First-principles data

compound & space group & method & second-order elastic constant C$_{11}$ [GPa] & second-order elastic constant C$_{12}$ [GPa] & second-order elastic constant C$_{13}$ [GPa] & second-order elastic constant C$_{22}$ [GPa] & second-order elastic constant C$_{23}$ [GPa] & second-order elastic constant C$_{33}$ [GPa] \\
\hline
orthorhombic MnNiRhPt & Pmmm & r2SCAN & 271 & 171 & 161 & 282 & 142 & 308 \\